Calculated properties

formula & symmetry & functional & remark & result \\
\hline
trirutile cobalt(II) tantalate & - & revPBE & - & cell volume (Z = 2) 214.4 Å³ \\
SnCu & R-3m & DFT-PBEsol & - & volume of the unit cell (hexagonal axes) 109.1 Å³; number of atoms in the cell 6; volume per atom 18.19 Å³ \\
hexagonal tungsten silicide & - & DFT-PBEsol & - & cell volume V 119.7 Å³; number of atoms in the cell 9; volume per atom 13.30 Å³ \\
NbBiSr2O6 & I4/m, tetragonal & revTPSS & - & volume of the conventional unit cell 300.7 Å³; number of formula units Z 2 \\
Mo3TaO8 & R-3, rhombohedral & DFT-PBEsol & - & unit cell volume (hexagonal axes, Z = 3) 374.0 Å³; volume per atom 10.39 Å³ \\
rock-salt manganese(II) telluride & - & DFT-PBE & not the ground state & unit cell volume 191.5 Å³; number of formula units Z 4 \\
CaGeTe2 & Imma, orthorhombic & DFT-PBEsol & - & volume of the conventional unit cell (32 atoms) 919.2 Å³; volume per atom 28.73 Å³ \\
BiSbTe3 & Immm & DFT (LDA) & - & unit cell volume (20 atoms) 631.4 Å³; volume per atom 31.57 Å³ \\
AlLuCl6 & C2, monoclinic & MACE-MPA-0+D3(BJ) (machine-learned potential) & - & unit cell volume 408.0 Å³; number of formula units Z 2; volume per atom 25.50 Å³ \\
Mg2AgO6I & R3 & DFT-PBEsol & - & unit cell volume (hexagonal axes) 337.3 Å³; number of atoms in the cell 30 \\
NiZrO3 & R-3 & SevenNet-0 (machine-learned potential) & - & unit cell volume (hexagonal axes) 353.2 Å³; number of formula units Z 6 \\
Tl3Sc7 & Immm, orthorhombic & DFT-r2SCAN & - & cell volume V 463.4 Å³; number of formula units Z 2 \\
In4TeS3 & Fmm2, orthorhombic & DFT-HSE06 & - & cell volume V (32 atoms) 905.9 Å³; volume per atom 28.31 Å³ \\
body-centered cubic elemental silver & - & DFT-r2SCAN & - & volume of the conventional unit cell (2 atoms) 34.98 Å³ \\
MnPd & P4/mmm & SevenNet-0 (machine-learned potential) & not the ground state & unit cell volume 30.57 Å³; number of formula units Z 1 \\
InLa2Te & P4/mmm, tetragonal & r2SCAN+rVV10 & - & volume of the unit cell (4 atoms) 137.9 Å³ \\